DFT results

- Ca2SF2 [P-3m1]: r2SCAN unit-cell volume 86.30 Å³, number of atoms in the cell 5, volume per atom 17.26 Å³
- hafnium germanate (HfGeO₄) [No. 141]: HSE06 unit-cell volume (Z = 4) 275.2 Å³
- rock-salt cadmium(II) telluride [No. 225]: r2SCAN+rVV10 unit-cell volume (8 atoms) 221.4 Å³
- AlB2 [P6/mmm]: LDA unit-cell volume 24.79 Å³, number of formula units Z 1, volume per atom 8.262 Å³
- chromium selenide bromide (CrSeBr) [No. 59]: r2SCAN+rVV10 unit-cell volume 141.7 Å³, number of atoms in the cell 6, volume per atom 23.61 Å³
- Hf3Zr2Si4 [P41212]: r2SCAN unit-cell volume 646.6 Å³, number of atoms in the cell 36, volume per atom 17.96 Å³
- ScWMo₄ [No. 12]: r2SCAN unit-cell volume 195.9 Å³, number of formula units Z 2
- marcasite-type RuSb2 [Pnnm]: B3LYP unit-cell volume (Z = 2) 133.6 Å³